Simulation summary

- SrCaTi2O6 (Imm2): PBEsol cell volume V (20 atoms) 228.7 Å³
- Ge2Br (P-3m1, No. 164): rev-vdW-DF2 cell volume (6 atoms) 167.8 Å³
- V4W4Ta (I4/mmm, No. 139): PBEsol unit cell volume (Z = 2) 263.4 Å³
- NaCl-type BiPu: PBEsol conventional cell volume 247.8 Å³, number of atoms in the cell 8
- chalcopyrite GaInP2 (I-42d, No. 122): PBEsol unit cell volume 361.0 Å³, number of formula units Z 4, volume per atom 22.57 Å³
- CaRhNiPb2 (I-4m2): SevenNet-l3i5 (machine-learned potential) (remark: doubtful: it relaxed to a cell whose proportions differ from the given one's by over 8%) unit cell volume 229.6 Å³, number of atoms in the cell 10
- BeMgSbH (P3m1, No. 156): HSE06 cell volume V (4 atoms) 61.49 Å³
- Mo4S3Te5 (P3m1, No. 156): rVV10 volume of the conventional unit cell 278.3 Å³, number of formula units Z 1, volume per atom 23.19 Å³
- Sn4CdS2Se3 (R3m, No. 160): PET-OMAD-S (machine-learned potential) unit cell volume (hexagonal axes) 961.0 Å³, number of formula units Z 3, volume per atom 32.03 Å³
- Re4CoIr (Amm2): r2SCAN volume of the unit cell (12 atoms) 166.7 Å³
- OsZnCu2O6 (C2/c, No. 15): r²SCAN+U cell volume V 450.4 Å³, number of formula units Z 4
- Th2Al2C3 (Pnnm): r2SCAN volume of the unit cell 221.1 Å³, number of atoms in the cell 14